Computed values

r²SCAN+rVV10 run on (NH4)2Zn2P6O18·8H2O in P-1 finished: 44 component of the elastic stiffness tensor in Voigt notation = 21.6 GPa, 55 component of the elastic stiffness tensor in Voigt notation = 15.3 GPa, 66 component of the elastic stiffness tensor in Voigt notation = 15.5 GPa, 14 component of the elastic stiffness tensor in Voigt notation = 0.6 GPa, 15 component of the elastic stiffness tensor in Voigt notation = 1.5 GPa, 16 component of the elastic stiffness tensor in Voigt notation = 10.1 GPa
DFT (r2SCAN) run on Sc3Pt2Si4 in C2/m finished: 11 component of the elastic stiffness tensor in Voigt notation = 228 GPa, 12 component of the elastic stiffness tensor in Voigt notation = 104 GPa, 13 component of the elastic stiffness tensor in Voigt notation = 94.5 GPa, 22 component of the elastic stiffness tensor in Voigt notation = 249 GPa, 23 component of the elastic stiffness tensor in Voigt notation = 95.0 GPa, 33 component of the elastic stiffness tensor in Voigt notation = 210 GPa
DFT (r2SCAN) run on TaMn3Rh4 in P4/mmm finished: 11 component of the elastic stiffness tensor in Voigt notation = 341 GPa, 12 component of the elastic stiffness tensor in Voigt notation = 107 GPa, 13 component of the elastic stiffness tensor in Voigt notation = 150 GPa, 33 component of the elastic stiffness tensor in Voigt notation = 278 GPa, 44 component of the elastic stiffness tensor in Voigt notation = 112 GPa, 66 component of the elastic stiffness tensor in Voigt notation = 75.8 GPa
DFT (r2SCAN) run on Ru2ZnB in Cmcm finished: 44 component of the elastic stiffness tensor in Voigt notation = 139 GPa, 55 component of the elastic stiffness tensor in Voigt notation = 103 GPa, 66 component of the elastic stiffness tensor in Voigt notation = 137 GPa
DFT (r2SCAN) run on RuRh3 in P4/mmm finished: 11 component of the elastic stiffness tensor in Voigt notation = 569 GPa, 12 component of the elastic stiffness tensor in Voigt notation = 120 GPa, 13 component of the elastic stiffness tensor in Voigt notation = 203 GPa, 33 component of the elastic stiffness tensor in Voigt notation = 477 GPa, 44 component of the elastic stiffness tensor in Voigt notation = 208 GPa, 66 component of the elastic stiffness tensor in Voigt notation = 134 GPa
DFT (r2SCAN) run on Lu3IrO7 in P21/m finished: 44 component of the elastic stiffness tensor in Voigt notation = 86.8 GPa, 55 component of the elastic stiffness tensor in Voigt notation = 77.8 GPa, 66 component of the elastic stiffness tensor in Voigt notation = 101 GPa, 15 component of the elastic stiffness tensor in Voigt notation = -6.5 GPa, 25 component of the elastic stiffness tensor in Voigt notation = -22.8 GPa, 35 component of the elastic stiffness tensor in Voigt notation = -26.0 GPa
r²SCAN+rVV10 run on Hg2Br3F in C2/m finished: 46 component of the elastic stiffness tensor in Voigt notation = -2.7 GPa
DFT (r2SCAN) run on CrZr2Se4 in C2/m finished: 11 component of the elastic stiffness tensor in Voigt notation = 95.7 GPa, 12 component of the elastic stiffness tensor in Voigt notation = 27.8 GPa, 13 component of the elastic stiffness tensor in Voigt notation = 32.7 GPa, 22 component of the elastic stiffness tensor in Voigt notation = 125 GPa, 23 component of the elastic stiffness tensor in Voigt notation = 39.2 GPa, 33 component of the elastic stiffness tensor in Voigt notation = 106 GPa